First-principles data

Crystal & Method & Φ$_{Bn}$ [eV] \\
\hline
Ag (001)/MgF$_2$ (110) stack & r2SCAN+rVV10 with HSE06 band edges & 2.63 \\